r2SCAN+U run on MgMnTeO6 in P312, 600 K finished: phonon frequency below which 50% of the heat is carried for a grain size of 100 nm = 111 1/cm, phonon frequency below which 90% of the heat is carried for a grain size of 100 nm = 278 1/cm
r2SCAN+U run on CoTa2O6 (cobalt tantalum oxide) in P42/mnm, 600 K finished: phonon frequency below which 50% of the heat is carried for a grain size of 100 nm = 91 1/cm, phonon frequency below which 90% of the heat is carried for a grain size of 100 nm = 320 1/cm
r2SCAN meta-GGA run on Ba3In2MoO9 in Immm, at 300 K finished: phonon frequency below which 50% of the heat is carried for a grain size of 100 nm = 74 1/cm, phonon frequency below which 90% of the heat is carried for a grain size of 100 nm = 233 1/cm
r2SCAN meta-GGA run on La2SiO4Te in Pbcm, 300 K finished: phonon frequency below which 50% of the heat is carried for a grain size of 100 nm = 65 1/cm, phonon frequency below which 90% of the heat is carried for a grain size of 100 nm = 244 1/cm